Within r2SCAN, Cd₂(HF₂)(PF₆)F₂ (No. 2) is found to have a volume of the conventional unit cell of 154.7 Å³ and a number of formula units Z of 1.
Within PBEsol, Co₃PdNi₂ (No. 156) is found to have a volume of the conventional unit cell (6 atoms) of 67.56 Å³.
Hf₅Rh₄Zn (No. 123) was studied in r2SCAN, where its volume of the conventional unit cell equals 173.0 Å³ and its number of formula units Z equals 1.
Within r2SCAN+D3(BJ), indium(II) sulfide (No. 58) is found to have a volume of the conventional unit cell (8 atoms) of 190.1 Å³.
Hf3SnS7Se (P3m1) was studied in PET-OMat-S+D3(BJ) (machine-learned potential), where its volume of the conventional unit cell (Z = 1) equals 265.5 Å³.
Al₈Si (No. 139) was studied in r2SCAN, where its volume of the conventional unit cell (Z = 2) equals 281.5 Å³ and its volume per atom equals 15.64 Å³.
Within r2SCAN+U, FeInF6 (R-3) is found to have a volume of the conventional unit cell (hexagonal axes, Z = 3) of 326.4 Å³.
Within TM, Mg₂AsH (No. 166) is found to have a volume of the conventional unit cell (hexagonal axes) of 258.0 Å³, a number of formula units Z of 3 and a volume per atom of 21.50 Å³.
Within r2SCAN, Ba₄Al (No. 87) is found to have a volume of the conventional unit cell of 525.9 Å³ and a number of atoms in the cell of 10.
Within r2SCAN+U+rVV10, CuFeI₂Br₂ (No. 1) is found to have a volume of the conventional unit cell (6 atoms) of 189.3 Å³ and a volume per atom of 31.55 Å³.
Within r2SCAN, Zr₅Si₂As₂ (No. 64) is found to have a volume of the conventional unit cell of 687.2 Å³ and a number of atoms in the cell of 36.
Within MACE-MPA-0 (machine-learned potential), Rh (Fm-3m) is found to have a volume of the conventional unit cell of 56.60 Å³ and a number of atoms in the cell of 4.